Calculated properties

| Compound | Space group | Method | r2SCAN electronic dielectric constant |
|---|---|---|---|
| cubic perovskite CsHgF3 | Pm-3m, no. 221 | DFT-r2SCAN | 2.96 |
| normal spinel Mg2TiO4 | Fd-3m, no. 227 | DFT-r2SCAN | 3.56 |
| CsWO3F | Cm, no. 8 | DFT-r2SCAN | 3.67 |
| Ca2IBrF2 | P4mm, no. 99 | DFT-r2SCAN | 3.36 |
| Rb2Li2HfSe4 | C2/m, no. 12 | DFT-r2SCAN | 5.17 |
| BaTiB2O6 | Cm, no. 8 | DFT-r2SCAN | 3.31 |
| orthorhombic GeS2 | Fdd2, no. 43 | DFT-r2SCAN | 4.84 |